Calculations on Pt4SSe4Te3 in Pm with r2SCAN+D3(BJ) yield a volume of the unit cell of 262.9 Å³, a number of atoms in the cell of 12 and a volume per atom of 21.91 Å³.
With B3LYP, we obtain for LiGaO2 in Pna21 a volume of the unit cell of 175.8 Å³ and a number of atoms in the cell of 16.
Calculations on RbTlBi2O4 in C2, no. 5 with MACE-MPA-0 (machine-learned potential) yield a volume of the unit cell (16 atoms) of 405.5 Å³ and a volume per atom of 25.34 Å³.
With r2SCAN+SOC, we obtain for NaLiHg2I6 in Cm, no. 8 a volume of the unit cell of 768.1 Å³, a number of formula units Z of 2 and a volume per atom of 38.40 Å³.
With DFT (r2SCAN), we obtain for CeOsSi in P4/nmm, no. 129 a volume of the unit cell of 122.6 Å³ and a number of atoms in the cell of 6.
Calculations on Mg2CdSc6Zn3 in Cmmm, no. 65 with hybrid DFT (HSE06) yield a volume of the unit cell (Z = 2) of 499.2 Å³ and a volume per atom of 20.80 Å³.
Calculations on BaAl2PbO6 in R-3, no. 148 with DFT-PBEsol yield a volume of the unit cell (hexagonal axes, 30 atoms) of 443.0 Å³.
Calculations on scandium aluminate in Cm, no. 8 with DFT-PBE yield a volume of the unit cell of 221.0 Å³, a number of formula units Z of 4 and a volume per atom of 11.05 Å³.